First-principles data

formula  symmetry  functional  longest distance from Ni to its first shell of neighbours [Å]
BaNiGa2  Cmcm  r2SCAN meta-GGA  2.482